Simulation summary

Task: estimate the r²SCAN result for Ra3Y2O5Cl2 (I4/mmm).
Answer: EFG tensor eigenvalue Vzz for Y 11.8 ×10²¹ V/m², (Vxx − Vyy)/Vzz at the Y site 0.00, EFG tensor eigenvalue Vzz for Cl 1.36 ×10²¹ V/m², (Vxx − Vyy)/Vzz at the Cl site 0.00, magnitude of the Cl quadrupole coupling constant 2.69 MHz and highest nuclear quadrupole resonance frequency of chlorine 1.34 MHz

Q: What does r2SCAN+rVV10 give for MgSnGeBr6 (P42nm)?
A: The EFG tensor eigenvalue Vzz for Mg is -0.138 ×10²¹ V/m², the (Vxx − Vyy)/Vzz at the Mg site is 0.94, the magnitude of the Mg quadrupole coupling constant is 0.662 MHz, the highest nuclear quadrupole resonance frequency of magnesium is 0.177 MHz, the EFG tensor eigenvalue Vzz for Sn is -2.55 ×10²¹ V/m² and the (Vxx − Vyy)/Vzz at the Sn site is 0.97.

Q: What does r²SCAN give for Pt8Rh2Sb (C2/m)?
A: The EFG tensor eigenvalue Vzz for Rh is -1.55 ×10²¹ V/m², the EFG tensor eigenvalue Vzz for Sb is -2.15 ×10²¹ V/m², the (Vxx − Vyy)/Vzz at the Sb site is 0.20, the magnitude of the Sb quadrupole coupling constant is 28.3 MHz and the highest nuclear quadrupole resonance frequency of antimony is 8.41 MHz.

Task: estimate the r²SCAN result for EuO4V (I41/a).
Answer: EFG tensor eigenvalue Vzz for V 4.28 ×10²¹ V/m², (Vxx − Vyy)/Vzz at the V site 0.00, magnitude of the V quadrupole coupling constant 5.38 MHz, highest nuclear quadrupole resonance frequency of vanadium 1.15 MHz, EFG tensor eigenvalue Vzz for O 2.89 ×10²¹ V/m² and (Vxx − Vyy)/Vzz at the O site 0.70

Q: What does r²SCAN give for BiRuS (P21/c)?
A: The EFG tensor eigenvalue Vzz for Bi is 89.0 ×10²¹ V/m², the (Vxx − Vyy)/Vzz at the Bi site is 0.14, the magnitude of the Bi quadrupole coupling constant is 908 MHz, the highest nuclear quadrupole resonance frequency of bismuth is 151 MHz, the EFG tensor eigenvalue Vzz for Ru is -6.04 ×10²¹ V/m² and the (Vxx − Vyy)/Vzz at the Ru site is 0.17.

Task: estimate the r²SCAN result for NaAlO2 (P41212).
Answer: EFG tensor eigenvalue Vzz for Na -1.41 ×10²¹ V/m², (Vxx − Vyy)/Vzz at the Na site 0.81, magnitude of the Na quadrupole coupling constant 3.55 MHz, highest nuclear quadrupole resonance frequency of sodium 1.96 MHz, EFG tensor eigenvalue Vzz for Al 0.45 ×10²¹ V/m² and (Vxx − Vyy)/Vzz at the Al site 0.79

Q: What does r²SCAN give for BaRuIrB2 (I-4m2)?
A: The EFG tensor eigenvalue Vzz for Ba is -24.8 ×10²¹ V/m², the (Vxx − Vyy)/Vzz at the Ba site is 0.00, the magnitude of the Ba quadrupole coupling constant is 141 MHz, the highest nuclear quadrupole resonance frequency of barium is 70.7 MHz, the EFG tensor eigenvalue Vzz for Ru is 14.2 ×10²¹ V/m² and the (Vxx − Vyy)/Vzz at the Ru site is 0.00.

Task: estimate the r²SCAN result for AsNi2Si (Pbca).
Answer: EFG tensor eigenvalue Vzz for Si 2.15 ×10²¹ V/m², (Vxx − Vyy)/Vzz at the Si site 0.92, EFG tensor eigenvalue Vzz for As 11.8 ×10²¹ V/m², (Vxx − Vyy)/Vzz at the As site 0.94, magnitude of the As quadrupole coupling constant 88.5 MHz and highest nuclear quadrupole resonance frequency of arsenic 50.3 MHz

Q: What does r²SCAN give for I4O12Ti (P-1)?
A: The EFG tensor eigenvalue Vzz for Ti is 1.47 ×10²¹ V/m², the (Vxx − Vyy)/Vzz at the Ti site is 0.97, the magnitude of the Ti quadrupole coupling constant is 8.75 MHz and the highest nuclear quadrupole resonance frequency of titanium is 1.69 MHz.

Task: estimate the r²SCAN result for BaO6PtSe (P312).
Answer: EFG tensor eigenvalue Vzz for Ba -20.5 ×10²¹ V/m², (Vxx − Vyy)/Vzz at the Ba site 0.00, magnitude of the Ba quadrupole coupling constant 117 MHz, highest nuclear quadrupole resonance frequency of barium 58.4 MHz, EFG tensor eigenvalue Vzz for Se 4.11 ×10²¹ V/m² and (Vxx − Vyy)/Vzz at the Se site 0.00

Q: What does r2SCAN+rVV10 give for C14H15NO4 (C2/c)?
A: The EFG tensor eigenvalue Vzz for N is 0.60 ×10²¹ V/m², the (Vxx − Vyy)/Vzz at the N site is 0.83, the magnitude of the N quadrupole coupling constant is 0.298 MHz and the highest nuclear quadrupole resonance frequency of nitrogen is 0.285 MHz.

Task: estimate the r²SCAN result for AlRhSc2 (P4/mmm).
Answer: EFG tensor eigenvalue Vzz for Al 0.10 ×10²¹ V/m², (Vxx − Vyy)/Vzz at the Al site 0.00, magnitude of the Al quadrupole coupling constant 0.337 MHz and highest nuclear quadrupole resonance frequency of aluminum 0.101 MHz

Task: estimate the r²SCAN result for SrAgIn11 (C2/m).
Answer: EFG tensor eigenvalue Vzz for Sr 3.43 ×10²¹ V/m², (Vxx − Vyy)/Vzz at the Sr site 0.18, magnitude of the Sr quadrupole coupling constant 25.3 MHz, highest nuclear quadrupole resonance frequency of strontium 4.21 MHz, EFG tensor eigenvalue Vzz for Ag 1.76 ×10²¹ V/m² and (Vxx − Vyy)/Vzz at the Ag site 0.08

Task: estimate the r²SCAN result for Pd2SbSn8 (P1).
Answer: EFG tensor eigenvalue Vzz for Sb 8.59 ×10²¹ V/m², (Vxx − Vyy)/Vzz at the Sb site 0.74, magnitude of the Sb quadrupole coupling constant 113 MHz and highest nuclear quadrupole resonance frequency of antimony 31.2 MHz

Q: What does r²SCAN give for KSrCoH6 (F-43m)?
A: The EFG tensor eigenvalue Vzz for K is 0.00 ×10²¹ V/m², the EFG tensor eigenvalue Vzz for Sr is 0.00 ×10²¹ V/m², the EFG tensor eigenvalue Vzz for Co is 0.00 ×10²¹ V/m², the EFG tensor eigenvalue Vzz for H is 0.97 ×10²¹ V/m², the (Vxx − Vyy)/Vzz at the H site is 0.10 and the magnitude of the H quadrupole coupling constant is 0.067 MHz.

Task: estimate the r2SCAN+U result for Ca2FeO8Ta2 (C2/c).
Answer: EFG tensor eigenvalue Vzz for Ta 8.41 ×10²¹ V/m², (Vxx − Vyy)/Vzz at the Ta site 0.14, magnitude of the Ta quadrupole coupling constant 645 MHz and highest nuclear quadrupole resonance frequency of tantalum 138 MHz

Task: estimate the r²SCAN result for CaCuGe2Mn (I-4m2).
Answer: EFG tensor eigenvalue Vzz for Ge -8.17 ×10²¹ V/m², (Vxx − Vyy)/Vzz at the Ge site 0.83, magnitude of the Ge quadrupole coupling constant 38.7 MHz and highest nuclear quadrupole resonance frequency of germanium 6.07 MHz

Q: What does r2SCAN+rVV10 give for C10H18AuClCuN4O4 (C2221)?
A: The EFG tensor eigenvalue Vzz for Cu is -8.45 ×10²¹ V/m², the (Vxx − Vyy)/Vzz at the Cu site is 0.05, the magnitude of the Cu quadrupole coupling constant is 45.0 MHz, the highest nuclear quadrupole resonance frequency of copper is 22.5 MHz, the EFG tensor eigenvalue Vzz for Cl is -0.23 ×10²¹ V/m² and the (Vxx − Vyy)/Vzz at the Cl site is 0.59.

Task: estimate the r²SCAN result for CoNi3 (Pmm2).
Answer: EFG tensor eigenvalue Vzz for Co 0.71 ×10²¹ V/m², (Vxx − Vyy)/Vzz at the Co site 0.20, magnitude of the Co quadrupole coupling constant 7.20 MHz and highest nuclear quadrupole resonance frequency of cobalt 1.54 MHz

Q: What does r²SCAN give for La3CdAlS7 (P63)?
A: The EFG tensor eigenvalue Vzz for Al is -0.38 ×10²¹ V/m², the (Vxx − Vyy)/Vzz at the Al site is 0.00, the magnitude of the Al quadrupole coupling constant is 1.35 MHz and the highest nuclear quadrupole resonance frequency of aluminum is 0.404 MHz.

Task: estimate the r²SCAN result for Ir2O7Pb2 (Fd-3m).
Answer: EFG tensor eigenvalue Vzz for Pb -26.0 ×10²¹ V/m² and (Vxx − Vyy)/Vzz at the Pb site 0.00

Q: What does r²SCAN give for AgPdP2O7 (C2)?
A: The EFG tensor eigenvalue Vzz for Ag is -4.45 ×10²¹ V/m², the (Vxx − Vyy)/Vzz at the Ag site is 0.32, the EFG tensor eigenvalue Vzz for P is 5.72 ×10²¹ V/m² and the (Vxx − Vyy)/Vzz at the P site is 0.31.

Q: What does r²SCAN give for AlC2PZr4 (P-6m2)?
A: The EFG tensor eigenvalue Vzz for Al is -5.33 ×10²¹ V/m², the (Vxx − Vyy)/Vzz at the Al site is 0.00, the magnitude of the Al quadrupole coupling constant is 18.9 MHz, the highest nuclear quadrupole resonance frequency of aluminum is 5.67 MHz, the EFG tensor eigenvalue Vzz for C is 0.22 ×10²¹ V/m² and the (Vxx − Vyy)/Vzz at the C site is 0.00.

Task: estimate the r2SCAN+rVV10 result for Cs4I8K3Rb (R-3m).
Answer: EFG tensor eigenvalue Vzz for Rb 1.10 ×10²¹ V/m², (Vxx − Vyy)/Vzz at the Rb site 0.00, magnitude of the Rb quadrupole coupling constant 3.54 MHz, highest nuclear quadrupole resonance frequency of rubidium 1.77 MHz, EFG tensor eigenvalue Vzz for K 0.34 ×10²¹ V/m² and (Vxx − Vyy)/Vzz at the K site 0.35

Task: estimate the r²SCAN result for TiRhCuZn (I-4m2).
Answer: EFG tensor eigenvalue Vzz for Ti 0.14 ×10²¹ V/m², (Vxx − Vyy)/Vzz at the Ti site 0.00, magnitude of the Ti quadrupole coupling constant 0.859 MHz, highest nuclear quadrupole resonance frequency of titanium 0.184 MHz, EFG tensor eigenvalue Vzz for Rh -4.71 ×10²¹ V/m² and (Vxx − Vyy)/Vzz at the Rh site 0.00

Q: What does r2SCAN+rVV10 give for PaIBr (C2/m)?
A: The EFG tensor eigenvalue Vzz for I is 8.83 ×10²¹ V/m², the (Vxx − Vyy)/Vzz at the I site is 0.08, the magnitude of the I quadrupole coupling constant is 147 MHz, the highest nuclear quadrupole resonance frequency of iodine is 44.0 MHz, the EFG tensor eigenvalue Vzz for Br is 3.19 ×10²¹ V/m² and the (Vxx − Vyy)/Vzz at the Br site is 0.55.

Q: What does r2SCAN+U give for CoCs2O12U3 (R-3m)?
A: The EFG tensor eigenvalue Vzz for Cs is 1.47 ×10²¹ V/m², the (Vxx − Vyy)/Vzz at the Cs site is 0.00, the magnitude of the Cs quadrupole coupling constant is 0.122 MHz, the highest nuclear quadrupole resonance frequency of cesium is 0.026 MHz, the EFG tensor eigenvalue Vzz for Co is 13.8 ×10²¹ V/m² and the (Vxx − Vyy)/Vzz at the Co site is 0.02.

Task: estimate the r²SCAN result for BiCGeLa4 (Cmcm).
Answer: EFG tensor eigenvalue Vzz for Bi -17.4 ×10²¹ V/m², (Vxx − Vyy)/Vzz at the Bi site 0.65, magnitude of the Bi quadrupole coupling constant 178 MHz and highest nuclear quadrupole resonance frequency of bismuth 28.6 MHz

Task: estimate the r²SCAN result for Ni3Th7 (P63mc).
Answer: EFG tensor eigenvalue Vzz for Ni 4.22 ×10²¹ V/m², (Vxx − Vyy)/Vzz at the Ni site 0.30, magnitude of the Ni quadrupole coupling constant 16.5 MHz and highest nuclear quadrupole resonance frequency of nickel 8.38 MHz

Q: What does r²SCAN give for Na9AcSi4S12 (C2)?
A: The EFG tensor eigenvalue Vzz for Ac is -9.37 ×10²¹ V/m² and the (Vxx − Vyy)/Vzz at the Ac site is 0.22.

Q: What does r²SCAN give for LiAg(NO3)2 (C2/c)?
A: The EFG tensor eigenvalue Vzz for Li is -0.033 ×10²¹ V/m², the (Vxx − Vyy)/Vzz at the Li site is 0.24, the magnitude of the Li quadrupole coupling constant is 0.032 MHz, the highest nuclear quadrupole resonance frequency of lithium is 0.016 MHz, the EFG tensor eigenvalue Vzz for Ag is 4.01 ×10²¹ V/m² and the (Vxx − Vyy)/Vzz at the Ag site is 0.87.

Q: What does r2SCAN+rVV10 give for C22H36CoN6O12 (P-1)?
A: The EFG tensor eigenvalue Vzz for Co is -15.3 ×10²¹ V/m², the (Vxx − Vyy)/Vzz at the Co site is 0.30, the magnitude of the Co quadrupole coupling constant is 155 MHz and the highest nuclear quadrupole resonance frequency of cobalt is 32.9 MHz.